{"compound": "HfWMn2", "space_group": "Fm-3m", "method": "r2SCAN meta-GGA", "unscreened free-carrier plasma energy ħω_p [eV]": 3.29, "lowest plasmon energy [eV]": 14.65, "absorptance averaged over the solar spectrum in the opaque limit [%]": 40, "light transmittance τv of a 10 nm layer [%]": 9, "average interband ε₂ between 800 and 2500 nm": 31}
{"compound": "P63/mmc RhTe(10-11) on Pnma SrZnO2(001)", "method": "r2SCAN+rVV10", "remark": "this method failed a lab check: work of separation", "W_sep [J m⁻²]": 1.04}